Calculated properties

DFT-r2SCAN gives MoAg55Al8 in P4/mmm a volume of the conventional unit cell (Z = 1) of 1087 Å³ and a volume per atom of 16.98 Å³. DFT-PBEsol predicts that MnFe$_{6}$ in C2/m (remark: doubtful) has a volume of the conventional unit cell (14 atoms) of 140.9 Å³ and a volume per atom of 10.07 Å³. DFT-r2SCAN predicts that CsNi3TlSe2 in R-3m has a volume of the conventional unit cell (hexagonal axes, Z = 3) of 546.6 Å³. PET-MAD-S 1.6 (machine-learned potential) predicts that CaMgS$_{2}$ in P4/mmm has a volume of the conventional unit cell of 82.37 Å³ and a number of formula units Z of 1. DFT-r2SCAN gives Na$_{2}$Li$_{2}$PtO$_{4}$ in Cm a volume of the conventional unit cell (18 atoms) of 213.2 Å³. r2SCANh gives Ag$_{16}$SnSi$_{7}$S$_{24}$ in P1 a volume of the conventional unit cell of 1050 Å³ and a number of formula units Z of 1. DFT-PBEsol gives InAl2GaP2Sb2 in P1 a volume of the conventional unit cell of 203.8 Å³, a number of formula units Z of 1 and a volume per atom of 25.47 Å³. MACE-MPA-0 (machine-learned potential) gives BaCaSn2O6 in Amm2 a volume of the conventional unit cell of 283.2 Å³ and a number of formula units Z of 2. MACE-MPA-0 (machine-learned potential) predicts that Al4P2AsSb in P-42m has a volume of the conventional unit cell of 185.9 Å³, a number of formula units Z of 1 and a volume per atom of 23.24 Å³. DFT-HSE06 predicts that WCoPt in Imm2 has a volume of the conventional unit cell of 80.94 Å³ and a number of atoms in the cell of 6. DFT-r2SCAN predicts that Pr$_{2}$Cu$_{2}$Ag in Cmmm has a volume of the conventional unit cell (10 atoms) of 225.1 Å³. DFT-PBE predicts that Pb$_{2}$GaNbO$_{6}$ in Amm2 has a volume of the conventional unit cell (Z = 2) of 268.8 Å³.